DFT results

Calculations on Tl2GeCl5Br in I4mm with PET-OMAD-S (machine-learned potential) yield an elastic constant C44 of 10.72 GPa, a highest zone-centre vibration of the computed cell of 300.9 cm⁻¹, a Poisson's ratio (Hill average) of 0.302, a longitudinal speed of sound in a polycrystal of 2.365 km/s, a transverse speed of sound in a polycrystal of 1.259 km/s and an elastic Debye temperature of 141.5 K.